DFT results

rubidium copper chloride (Rb2CuCl4) [Cmce] by optB88-vdW -> total magnetic moment per formula unit 0.99 μB
silver nickel iodide (AgNi2I6) [P-31m] by r²SCAN+U+rVV10 -> total magnetic moment per formula unit 0.00 μB
CuTaF8 [C2/m] by r²SCAN+rVV10 -> total magnetic moment per formula unit 0.00 μB
barium iron niobium oxide (Ba2FeNbO6) [Pmm2] by RPBE (remark: not the ground state) -> total magnetic moment per formula unit 4.16 μB
CrTiHfN3 [Imm2] by r²SCAN (remark: another spin order may be lower) -> total magnetic moment per formula unit 2.27 μB
iron titanium vanadium oxide (FeTi2VO7) [P-1] by r²SCAN+U -> total magnetic moment per formula unit 3.00 μB
BaSrMgTeO6 [P4/nmm] by r²SCAN -> total magnetic moment per formula unit 0.00 μB
Sr2CuFeO6 [Fm-3m] by r²SCAN+U -> total magnetic moment per formula unit 0.00 μB
Cu3Sn3S8 [R-3m] by r²SCAN -> total magnetic moment per formula unit 1.00 μB
Sr-Ca-Pb compound SrCaPb [Pnma] by r²SCAN -> total magnetic moment per formula unit 0.00 μB
Th3ZrTiN5 [Cm] by GGA-PBEsol -> total magnetic moment per formula unit 0.00 μB
potassium copper molybdenum sulfide (K3Cu3Mo2S7) [P21] by r²SCAN -> total magnetic moment per formula unit 0.00 μB
Ru(HF2)F3 [C2/c] by r²SCAN+rVV10 -> total magnetic moment per formula unit 0.00 μB
Ru-Co-Ni compound Ru2Co2Ni [I4mm] by MGGAC (remark: doubtful; another spin order may be lower) -> total magnetic moment per formula unit 5.00 μB
Tl2Si4O9 [P-3] by r²SCAN -> total magnetic moment per formula unit 0.00 μB
Mn-Rh-Cd compound MnRhCd2 [Fm-3m] by r²SCAN (remark: another spin order may be lower) -> total magnetic moment per formula unit 4.12 μB
potassium neodymium titanium oxide (KNdTi2O6) [P2/m] by r²SCAN (remark: 4f moments left out) -> total magnetic moment per formula unit 0.00 μB
vanadium sulfide (VS2) [Pa-3] by GGA-PBE (remark: another spin order may be lower) -> total magnetic moment per formula unit 1.44 μB
thallium copper zinc sulfide (TlCuZn12S14) [R3] by r²SCANh -> total magnetic moment per formula unit 0.00 μB
cesium thallium iodide (CsTl3I4) [Pm-3m] by r²SCAN+rVV10 -> total magnetic moment per formula unit 0.00 μB
TaO2F [P3121] by r²SCAN -> total magnetic moment per formula unit 0.00 μB
thallium vanadium selenide (Tl3VSe4) [Pnma] by r²SCAN -> total magnetic moment per formula unit 0.00 μB
CoPt6Ni [P4/mmm] by HISS -> total magnetic moment per formula unit 4.44 μB
BaSn2 [P63/mmc] by r²SCAN -> total magnetic moment per formula unit 0.00 μB